Simulation summary

According to PBEsol+DMFT, TaPt2Ni (I4/mmm, #139) has an electronic heat capacity coefficient of 4.572 mJ/(mol K²).
At the r²SCAN level, alpha-Mg2V2O7 shows a C_V at 50 K of 18 J/(mol K), a C_V at 100 K of 69 J/(mol K), a C_V at 200 K of 151 J/(mol K), a C_V at 298 K of 195 J/(mol K), a C_V at 600 K of 246 J/(mol K) and a C_V at 1000 K of 264 J/(mol K). Experiment gives Mg2V2O7 (triclinic, P-1) a heat capacity of 203.47 J/(mol K) (298 K).
According to PBEsol+DMFT, MoOs3 (Pmmn, #59) (-0.75% biaxial strain in the (100) plane) has an electronic heat capacity coefficient of 7.488 mJ/(mol K²).
At the PBEsol+DMFT level, Mo2CAs (Pmm2, #25) shows an electronic heat capacity coefficient of 5.164 mJ/(mol K²).